Simulation summary

Zr3NbN4 [P-6m2, no. 187] by r2SCAN -> formation enthalpy -1.72 eV per atom
PtLuTe [P4/nmm, no. 129] by r2SCAN -> formation enthalpy -1.16 eV per atom